Simulation summary

Compound, Symmetry, Functional, Result
In3Ga2Al2P7, I-4m2, DFT-r2SCAN, unit-cell volume 632.2 Å³; number of atoms in the cell 28
Sc4Zr9S24, C2/m, DFT-r2SCAN, cell volume V (74 atoms) 1755 Å³
Co2GeSi, "P2_1/m, no. 11", DFT-PBE, conventional cell volume 99.70 Å³; number of formula units Z 2
Rb2PdC2, P-3m1, DFT-PBE, cell volume 136.8 Å³; number of formula units Z 1; volume per atom 27.37 Å³
ReSi, "P2_13, no. 198", DFT-r2SCAN, unit-cell volume 108.3 Å³; number of atoms in the cell 8
Pt3CoCu6Al2, Cm, DFT-PBEsol, unit cell volume (Z = 2) 302.7 Å³
Gd4Zr3O12, "P-1, no. 2", DFT-r2SCAN, unit cell volume (19 atoms) 259.9 Å³
ZrNbCB, P4/mmm, WC, volume of the conventional unit cell 49.57 Å³; number of atoms in the cell 4